When CrV7 (I4/mmm) is calculated with DFT-LDA, the volume of the unit cell is 196.6 Å³, the number of formula units Z is 2 and the volume per atom is 12.29 Å³.
When niobium monosulfide (P-6m2) is calculated with PET-OMAD-S (machine-learned potential), the volume of the unit cell (Z = 1) is 30.36 Å³ and the volume per atom is 15.18 Å³.